ZnAg2Ca4 [R-3m, No. 166] | DFT (r2SCAN) | unscreened plasma frequency 3.48 eV | rms electron group velocity at E_F 3.68 ×10⁵ m/s | product of resistivity and mean free path 17.6 ×10⁻¹⁶ Ω m² | minimum unscreened plasma frequency 3.44 eV | maximum plasma frequency 3.56 eV | product of bulk resistivity and mean free path (ρ_0λ) along the optimal axis 17.4 ×10⁻¹⁶ Ω m²
Sn3Rh4Sr2Ge [P-4m2, No. 115] | DFT (r2SCAN) | magnitude of the Ge quadrupole coupling constant 26.8 MHz | Ge NQR frequency ν_NQR (highest line) 4.47 MHz
InAuS [P21/c, No. 14] | HSE06 + spin-orbit coupling | thermoelectric power of the undoped crystal along its lowest-resistivity direction at 900 K 279 μV/K | intrinsic thermopower along the second most conductive direction at 900 K -701 μV/K | Seebeck coeff. (intrinsic, 3rd most conductive direction, 900 K) 67 μV/K
ZnCa2O3 [Cmc21, No. 36], at 600 K | DFT (r2SCAN) | phonon frequency at 50% of cumulative κ_lat (grain size 100 nm) 89 1/cm | phonon frequency at 90% of cumulative κ_lat (grain size 100 nm) 223 1/cm